[r2SCAN+rVV10] Br₆NaU (#15): magnetic moment = 0.00 μB/formula unit
[r2SCANh] F₆MnSi (#149): net moment = 0.00 μB/formula unit
[MS2] FISn (#129): magnetic moment = 0.00 μB/formula unit
[r2SCAN0] Ba35PtO36 (Amm2): magnetic moment = 0.00 μB per formula unit
[HSE06 hybrid DFT] CrN₂Ta (#8) (remark: not the ground state): net magnetic moment = 3.35 μB/formula unit
[r2SCAN meta-GGA] CsCl-type RuSi (Pm-3m): total spin moment = 0.00 μB per formula unit
[r2SCAN+rVV10] FeO₃Y (#62): net magnetic moment = 0.00 μB per formula unit
[r2SCAN+rVV10] BiBr (Pnma): total spin moment = 0.00 μB/formula unit
[r2SCAN+D4] AlBr (#63): total spin moment per formula unit = 0.00 μB
[r2SCAN meta-GGA] AlPtZr₄ (#97): net magnetic moment = 0.00 μB per formula unit
[r2SCAN+rVV10] GeMnTe₂ (#141): total magnetic moment per formula unit = 0.00 μB
[GGA-PBE] MgCo6Ge2Si4 (P6/mmm): total magnetic moment = 0.00 μB/formula unit
[r2SCAN meta-GGA] AlGeP (P3m1): magnetic moment = 0.00 μB per formula unit
[r2SCAN meta-GGA] GaInS₄Zn (#82): net magnetic moment = 0.00 μB per formula unit
[r2SCAN0] hexagonal AsMn: total magnetic moment = 4.0 μB per formula unit
[optPBE-vdW] CoPt₂W (#40) (remark: another spin order may be lower): total spin moment = 0.70 μB/formula unit